Simulation summary

1. theta-Ni2Si in P6_3/mmc, No. 194: r²SCAN volume of the unit cell (6 atoms) 63.92 Å³
2. Zr4IrGa in I422, No. 97: r²SCAN volume of the unit cell (Z = 2) 240.6 Å³
3. Hf2Se3 in R-3, No. 148: PBEsol volume of the unit cell (hexagonal axes) 661.8 Å³, number of atoms in the cell 30
4. Sc2Ta2BC2 in P1: PBEsol volume of the unit cell (Z = 2) 191.3 Å³, volume per atom 13.66 Å³
5. Cs2TcBr6 in Fm-3m: r²SCAN volume of the unit cell (36 atoms) 1230 Å³
6. PdV4Te8 in R-3m, No. 166: r2SCAN+rVV10 volume of the unit cell (hexagonal axes, Z = 3) 993.3 Å³
7. MgZnTe2 in R-3m, No. 166: PET-OMAD-S (machine-learned potential) volume of the unit cell (hexagonal axes) 291.5 Å³, number of formula units Z 3, volume per atom 24.29 Å³
8. YLuTa2O8 in P2: PBE volume of the unit cell 150.3 Å³, number of formula units Z 1, volume per atom 12.52 Å³
9. Y2Zr2BiSb in Cmmm, No. 65: PBEsol volume of the unit cell 598.8 Å³, number of formula units Z 4, volume per atom 24.95 Å³
10. Ti6MoWCo4 in I4/mmm, No. 139: HSE06 volume of the unit cell 332.0 Å³, number of atoms in the cell 24
11. NaAlS2 in R-3m: r²SCAN volume of the unit cell (hexagonal axes, 12 atoms) 213.5 Å³
12. NbRuC in P4/nmm, No. 129: r2SCAN+SOC volume of the unit cell (6 atoms) 73.62 Å³
13. Bi2S2Te in I4/mmm, No. 139: PBEsol volume of the unit cell 267.9 Å³, number of atoms in the cell 10
14. Ba2NCl in R-3m: LAK volume of the unit cell (hexagonal axes) 341.4 Å³, number of formula units Z 3
15. Sn2GeSi in P3m1, No. 156: GFN1-xTB (tight binding) volume of the unit cell 111.9 Å³, number of atoms in the cell 4
16. Cd4HgSeTe4 in I-4, No. 82: r2SCAN0+SOC volume of the unit cell 666.7 Å³, number of formula units Z 2, volume per atom 33.34 Å³
17. InGaAl2N4 in P-42m: PBEsol volume of the unit cell 94.68 Å³, number of formula units Z 1, volume per atom 11.83 Å³
18. Cs2KAgF6 in Fm-3m: HSEsol volume of the unit cell 761.6 Å³, number of atoms in the cell 40
19. TiNb2O4 in R-3m, No. 166: r2SCAN+U volume of the unit cell (hexagonal axes, 21 atoms) 283.5 Å³
20. Sn3Ge5 in Amm2, No. 38: PET-OMat-S (machine-learned potential) volume of the unit cell (16 atoms) 457.4 Å³
21. Mg2TiSiO6 in R3: MACE-MPA-0 (machine-learned potential) volume of the unit cell (hexagonal axes, 30 atoms) 293.8 Å³
22. Co5AlCu in I4mm, No. 107: HSE06 (remark: doubtful) volume of the unit cell 167.8 Å³, number of formula units Z 2
23. ScHf3C4 in Pm-3m, No. 221: r²SCAN volume of the unit cell (Z = 1) 100.1 Å³
24. NaTaW2Si6N12 in P-62m, No. 189: r²SCAN volume of the unit cell (22 atoms) 247.7 Å³
25. TlCaYCl6 in P-31c, No. 163: r2SCAN+rVV10 volume of the unit cell (Z = 2) 560.2 Å³, volume per atom 31.12 Å³
26. VNi in P4/mmm: OFR2 volume of the unit cell (Z = 1) 22.94 Å³
27. scheelite SrWO4: LDA volume of the unit cell 328.8 Å³, number of formula units Z 4
28. V4PbC2As in P-6m2, No. 187: PBEsol volume of the unit cell 101.1 Å³, number of atoms in the cell 8
29. LaBi2 in C2/m, No. 12: r2SCAN+rVV10 volume of the unit cell 384.5 Å³, number of atoms in the cell 12
30. C6H12N4O6 in P2_1/c, No. 14: r2SCAN+rVV10 volume of the unit cell 511.3 Å³, number of formula units Z 2
31. LiThAgP2 in P3m1, No. 156: r2SCAN+rVV10 volume of the unit cell (5 atoms) 102.4 Å³
32. Ta4VC5 in I4/m, No. 87: r2SCAN+rVV10 volume of the unit cell 215.2 Å³, number of formula units Z 2, volume per atom 10.76 Å³